[r²SCAN+U] monoclinic Co1 O6 Si2 Zn1 (C2/c): electron m* (∥ c) = 21 m_0
[HSE06 + spin-orbit coupling] monoclinic B2 Li2 Se5 (C2/c), hole-type charge carriers: 600 K Seebeck coefficient when doped to 1e+18 carriers per cubic centimeter = 618 uV/K, 600 K Seebeck coefficient when doped to 1e+19 carriers per cubic centimeter = 421 uV/K, 600 K Seebeck coefficient when doped to 1e+20 carriers per cubic centimeter = 239 uV/K, 600 K Seebeck coefficient when doped to 1e+21 carriers per cubic centimeter = 113 uV/K
[r²SCAN+rVV10] tetragonal Cd28 Li3 Se32 V1 (P-42m): net magnetization = 0.00 Bohr magnetons per atom
[r²SCAN] orthorhombic La3 Pt5 Zn6 (Pmmn): orbital-resolved DOS at E_F for La 5d (eV⁻¹ per La atom) = 0.94, orbital-resolved DOS at E_F for La 4f (eV⁻¹ per La atom) = 0.11, orbital-resolved DOS at E_F for Pt 5d (eV⁻¹ per Pt atom) = 0.20, orbital-resolved DOS at E_F for Zn 3d (eV⁻¹ per Zn atom) = 0.009
[r²SCAN+rVV10] monoclinic Ca3 Sb4 Sr2 (P21/c): gravimetric heat capacity at constant volume (298 K) = 0.278 J/(g K)
[r²SCAN+rVV10 with HSE06 band edges] Cs2Ni3S4 (P63/mmc), N on S's site, site 4e at 0 0 0.15, in the growth that favours it most: defect formation enthalpy with the Fermi energy at midgap = 2.24 eV
[r²SCAN] orthorhombic Ag5 Au6 In1 (Immm): volume-normalized absorption cross section of a small nanosphere in water (400–700 nm) = 31 μm²/μm³, volume-normalized absorption cross section of a small nanosphere in water (700–1350 nm) = 1.0 μm²/μm³
[GGA-PBEsol] tetragonal Al5 Co4 W1 (P4/mmm): D(E) averaged from about 0.2 eV below to about 0.2 eV above E_F = 0.557 states/eV per atom, spin polarisation near the Fermi level = 8.31 %, Hill shear modulus = 73.82 GPa, Young's modulus (Voigt–Reuss–Hill average) = 196.3 GPa, c11 = 321.6 GPa, c12 = 102.0 GPa
[r²SCAN+D3(BJ)] monoclinic C10H8P3O6V (C2) (remark: doubtful): m_h* (harmonic average over directions) = 3.981 m_0
[HSE] trigonal O6 Pb1 Ru2 (P-31m): largest atom-resolved magnetic moment = 1.52 Bohr magnetons, saturation magnetisation μ_0M_s = 0.00 T, FM stabilisation energy against the most favourable competing order = -181 meV per magnetic atom
[r²SCAN+rVV10] monolayer MoSeS stacked on monolayer WS2: interfacial binding energy (E_b) = 17.7 meV/Å^2, interlayer distance d = 3.41 Å, interfacial dipole = 0.0282 eV
[r²SCAN+rVV10] triclinic Cl6 I5 Sb1 (P-1): Sb–Cl nearest-neighbor distance = 2.36 Å, NN I–I separation = 2.74 Å
[GGA-PBEsol] monoclinic Cd2 Mg1 O4 Zn1 (Cm): bulk modulus B = 115 GPa
[isotropic Eliashberg theory in r²SCAN] hexagonal Ge1 N2 Zr3 (P63/mmc): superconducting critical temperature T_c from the isotropic Eliashberg equations = 2.9 K
[r²SCAN] orthorhombic C4 Ga1 Zr6 (Cmcm): C11 = 349 GPa, C12 = 106 GPa, C13 = 89.4 GPa, C22 = 326 GPa, C23 = 105 GPa, C33 = 303 GPa
[r²SCAN+U] monoclinic O12 P4 V1 (C2/c): Neel temperature = 2.3 K, T_MF = 6.5 K, θ_CW = -5.3 K, magnon band width = 3.7 meV, maximum magnon velocity v_max = 2.4 km/s, slowest magnon speed = 0.47 km/s
[r²SCAN+rVV10 with HSE06 band edges] 2H-WS2, F replacing S: number of unpaired electrons in the +1 charge state = 0.00, number of unpaired electrons in the 0 charge state = 1, number of unpaired electrons in the -1 charge state = 0.00
[r²SCAN+rVV10] triclinic C26H38CuN4O8 (P1): C44 = 4.0 GPa, C55 = 4.5 GPa, C66 = 5.7 GPa, C14 = -1.3 GPa, C15 = 0.0 GPa, C16 = -0.2 GPa
[HSE] monoclinic Cu1 O7 Se2 V1 (P21/c): ε_inf = 3.72, RI = 1.93, birefringence magnitude = 0.205, normal-incidence reflectivity from ε_∞ = 0.101, electronic polarisability = 16.3 Å³ per formula unit
[r²SCAN+rVV10] trigonal Cl6 K1 Li1 Np1 (P-31c): saturation magnetisation μ_0M_s = 0.14 T
[PBE0] α-quartz SiO2 (P3221), C replacing O next to interstitial F (remark: C_O–F_i(-3) can rearrange into a lower defect; C_O–F_i(-3) may not be converged; C_O–F_i can rearrange into a lower defect; F_i can rearrange into a lower defect): association energy (positive = bound) for C_O[2-] + F_i[-] ⇌ (C_O-F_i)[3-] = -0.84 eV
[r²SCAN] rock-salt InN, at 300 K: phonon frequency at 50% of cumulative κ_lat (grain size 100 nm) = 125 1/cm, phonon frequency at 90% of cumulative κ_lat (grain size 100 nm) = 335 1/cm
[r²SCAN shifted to the HSE06 gap] monoclinic Al1 Au1 S2 (C2/c): calculated onset–gap separation (E_onset − E_gap) = 0.58 eV, photon energy hν at the 10 per micron onset of direct absorption = 3.05 eV, direct absorption coefficient at 589 nm = 1.3 per μm, theoretical maximum power conversion efficiency of a 0.5 μm thick solar cell from direct absorption = 13.5 %
[r²SCAN] monoclinic Fe1 Pt1 Sc4 (C2/c): mean Sc Bader volume = 13.9 Å3, mean Fe Bader volume = 26.6 Å3, mean Pt Bader volume = 39.4 Å3